Simulation summary

Formula & Space group & Theory & Result \\
\hline
Ni3Cu & P63/mmc & r²SCAN & mean Ni Bader volume 10.8 Å^3; mean Cu Bader volume 10.6 Å^3 \\
Li3Sc2HfS6 & C2/m & r²SCAN & mean Li Bader volume 3.6 Å^3; mean Sc Bader volume 10.2 Å^3; mean Hf Bader volume 12.4 Å^3; mean S Bader volume 28.1 Å^3 \\